Computed values

Formula & Space group & Method & Narrowing of HSE06's band gap by spin-orbit coupling [eV] & Band gap by HSE06 without spin-orbit coupling [eV] \\
\hline
monoclinic SnTeSe & P2$_1$/m & HSE06 with spin-orbit coupling & 0.00 & 0.00 \\